First-principles data

At the hybrid DFT (HSE06) level, tetragonal Pb₄CaSe₅ [I4/mmm] shows a calculated band gap E_g of 1.09 eV.
At the hybrid DFT (HSE06) level, cubic GeSi₇ [I-43m] shows a calculated band gap E_g of 1.12 eV.
At the r²SCAN+U level, triclinic VCrO₃ [P1] shows a calculated band gap E_g of 1.08 eV.
According to hybrid DFT (HSE06), Ba2MnB2O6 [R-3m] (remark: not the ground state) has a calculated band gap E_g of 4.86 eV.
According to r²SCAN+rVV10, WMoSe3Te [P-3m1] has a calculated band gap E_g of 0.84 eV.
According to DFT-PBEsol, LiTi2Co2Rh4InSn2 [I4/mmm] has a calculated band gap E_g of 0.00 eV.
According to mBEEF, monoclinic Cr₂CaO₆ [C2/m] has a calculated band gap E_g of 0.40 eV.
At the hybrid DFT (HSE06) level, tetragonal potassium tetrafluoroaluminate [P4/mmm] shows a calculated band gap E_g of 9.28 eV.
At the hybrid DFT (HSE06) level, monoclinic NpTmCs₂Se₄ [P2/m] (remark: 4f levels left out) shows a calculated band gap E_g of 1.50 eV.
At the HSE12s level, Cd3ZnSe4 [R3m] shows a calculated band gap E_g of 1.67 eV.
At the hybrid DFT (HSE06) level, rhombohedral YTl₂NaCl₆ [R-3] shows a calculated band gap E_g of 5.16 eV.
At the HISS level, LiFeAl2O6 [C2/m] (remark: not the ground state) shows a calculated band gap E_g of 3.22 eV.
According to hybrid DFT (HSE06), orthorhombic SnAgNaBr₄ [Imma] has a calculated band gap E_g of 3.09 eV.
According to PBE0, orthorhombic CdGdCsSe₃ [Cmcm] (on the r2SCAN+rVV10 structure) has a calculated band gap E_g of 3.76 eV. In the lab, CdGdCsSe3 (Cmcm) shows a band gap of 2.6 eV (single crystal, (010) face).
At the hybrid DFT (HSE06) level, hexagonal GaAuO₂ [P6₃/mmc] shows a calculated band gap E_g of 1.05 eV.
At the HSE06+D3(BJ) level, rhombohedral Bi₃SbSe₂Te₄ [R3m] (+1.5% uniaxial strain along [1-100], other dimensions held) shows a calculated band gap E_g of 0.63 eV.